When PbSnSeTe [P4mm] is calculated with rSCAN (remark: doubtful: it includes the strain energy of another functional's geometry), the ΔEf is -0.44 eV atom⁻¹.
When C₂H₇O₈PSr [P2₁/c] is calculated with r2SCAN+rVV10, the H 1s orbital occupancy per atom is 0.4, the hydrogen 1s band centre (filled states only, valence band top at zero) is -6.41 eV, the C 2p orbital occupancy per atom is 2.2, the carbon 2p band centre (filled states only, valence band top at zero) is -5.08 eV, the P 3p orbital occupancy per atom is 1.3 and the phosphorus 3p band centre (filled states only, valence band top at zero) is -4.90 eV.
When Sc₆RuGa₅ [Cmmm] is calculated with r2SCAN, the Vzz(Ru) is 2.40 ×10²¹ V/m², the EFG asymmetry (Ru) is 0.34, the absolute value of the nuclear quadrupole coupling constant of ruthenium is 26.7 MHz and the highest Ru NQR frequency is 7.84 MHz.
We ran HSE06 on Ti₄AuAsN₂ [P6̄m2] and found that its calculated band gap is 0.00 eV.
We ran AM05 on TiPd₂Sn [I4/mmm] and found that its ΔEf is -0.66 eV atom⁻¹.
We ran r2SCAN+U on MnPt₃O₄ [Pm3̄n] and found that its shear modulus μ is 39 GPa and its Young's modulus of elasticity is 111 GPa.
We ran r2SCAN on half-Heusler YAuSn [F4̄3m] and found that its ⟨V_Bader⟩(Y) is 16.2 Å^3, its ⟨V_Bader⟩(Au) is 29.4 Å^3 and its ⟨V_Bader⟩(Sn) is 29.5 Å^3.
When the point defect Al(Si) in Mg₂SiO₄ (magnesium orthosilicate) [Cmc2₁] is calculated with r2SCAN with HSE06 band edges (remark: further charges may be stable), the number of singly occupied orbitals in the 0 charge state is 1 and the number of singly occupied orbitals in the -1 charge state is 0.00.
When inyoite (CaB₃O₃(OH)₅·4H₂O) is calculated with PBE, the bulk elastic modulus is 26 GPa.
We ran MACE-MPA-0 (machine-learned potential) on Na₂TaBiO₆ [Fm3̄m] and found that its Voigt–Reuss–Hill shear modulus is 82.00 GPa, its modulus of elasticity (Hill average) is 205.4 GPa, its single-crystal elastic constant C11 is 313.3 GPa, its single-crystal elastic constant C12 is 50.60 GPa, its single-crystal elastic constant C44 is 59.25 GPa and its VRH Poisson's ratio is 0.252.
We ran r2SCAN on VRu₂Pd [P4/mmm] and found that its density of states at the Fermi level is 0.83 per eV per atom.
When the point defect Zrᵢ in Y₄Zr₃O₁₂ [P1̄] is calculated with DD-RSH-CAM, the ε(4+/3+) − Ev is 4.61 eV, the Ec − ε(4+/3+) is 2.54 eV, the ε(3+/2+) − Ev is 4.72 eV, the Ec − ε(3+/2+) is 2.44 eV, the ε(2+/+) − Ev is 5.38 eV and the Ec − ε(2+/+) is 1.78 eV.
When the point defect Mn(Ga) in Ga₂₇As₂₆N [P1] (Wyckoff site 1a, x = 0.7, y = 0.38, z = 0.38) is calculated with r2SCAN with HSE06 band edges (remark: further charges may be stable), the number of singly occupied orbitals in the -1 charge state is 5.
We ran r2SCAN on Sr2AuIn7 [P-4m2] and found that its PDOS(EF) of strontium 4d orbitals per eV per atom of Sr is 0.21, its PDOS(EF) of gold 5d orbitals per eV per atom of Au is 0.076, its PDOS(EF) of indium 5s orbitals per eV per atom of In is 0.043 and its PDOS(EF) of indium 5p orbitals per eV per atom of In is 0.22.
When Y on Cd's site in CdS [P63mc] (site 2b at 1/3 2/3 0.17) is calculated with r2SCAN+rVV10 with HSE06 band edges, the ε(+/0) − Ev is 2.14 eV and the Ec − ε(+/0) is 0.03 eV.
We ran PET-OMAD-S (machine-learned potential) on V₂InN [R3m] and found that its bulk elastic modulus is 140 GPa.
We ran r2SCAN on Ca₄PtZn₃ [Pmm2] and found that its superconducting energy gap is 0.029 meV, its London penetration depth λL is 59 nm, its coherence length is 2400 nm, its phonon-enhanced Sommerfeld coefficient is 18 mJ/(K² mol of formula units), its density of states at the Fermi level for both spins is 0.69 per eV per atom and its Drude plasma energy is 4.0 eV.
When CaAgGa2 [Pnma] is calculated with r2SCAN, the elastic stiffness constant C44 is 46.5 GPa, the elastic stiffness constant C55 is 37.6 GPa and the elastic stiffness constant C66 is 46.6 GPa.
When Sc₄AuZn₃ [P4/mmm] is calculated with r2SCAN, the ΔEf is -0.53 eV atom⁻¹.
We ran r2SCAN+rVV10 on Ti₂AlC(0001) (P6₃/mmc) on Al₂O₃(0001) (R3̄c) and found that its d_min (film–substrate) is 2.52 Å and its interfacial dipole is 1.89 eV.
When ordered Ga₀.₅Al₀.₅P [P4̄m2] (under biaxial strain of +1% in the (001) plane) is calculated with r2SCAN, the E(ε) − E(0) is 1.776 meV atom⁻¹ and the average in-plane stress (σxx + σyy)/2 (tensile > 0) is 1.445 GPa.
When Ta₃CoAl₂N [Fd3̄m] is calculated with r2SCAN, the mean atomic volume is 13.5 Å^3/atom.
We ran HSE06+D3 on ScSiS3 [R-3] and found that its mean atomic volume is 21.7 Å^3/atom.
When ordered Mg₂Ge₀.₅Si₀.₅ [P4/mmm] is calculated with HSE06 + spin-orbit coupling, the S (undoped, τ ∝ 1/DOS, 300 K) is -611 μV/K, the S (undoped, τ ∝ 1/DOS, 600 K) is -308 μV/K and the S (undoped, τ ∝ 1/DOS, 900 K) is -202 μV/K.
When Cs₂InGaBr₆ [Fm3̄m] is calculated with r2SCAN+rVV10, the highest Br NQR frequency is 107 MHz.
When CoNi₁₂Ga₃ [P4/mmm] is calculated with r2SCAN, the Ga 4p orbital occupancy per atom is 2.5 and the gallium 4p band centre (filled states only, Fermi level at zero) is -4.40 eV.
When BaPt₂Ga₄ [Immm] is calculated with r2SCAN, the wavelength of the reflectance dip is 420 nm and the reflectivity at the bottom of the spectral dip is 38 %.
When Zr₂Ir [I4/mcm] is calculated with PET-MAD-S 1.6 (machine-learned potential), the mean atomic volume is 20.3 Å^3/atom.
We ran r2SCAN+rVV10 on Cu₂SnO₅ [P6₃/mmc] and found that its ΔEf is -0.86 eV atom⁻¹.
When C₁₂H₈N₄O [Fdd2] is calculated with r2SCAN+rVV10, the Vzz(O) is 19.6 ×10²¹ V/m², the EFG asymmetry (O) is 0.43, the absolute value of the nuclear quadrupole coupling constant of oxygen is 12.2 MHz and the highest O NQR frequency is 3.53 MHz.
When the (10-10) surface of HfZrSn [P-62m] (20.0 Å film) is calculated with PBEsol, the density of states N(E) averaged over approximately EF ± 0.2 eV is 0.768 states/eV per atom.
When Ba₂AgZn₃Ge₄ [P4̄m2] is calculated with r2SCAN, the ΔEf is -0.40 eV atom⁻¹.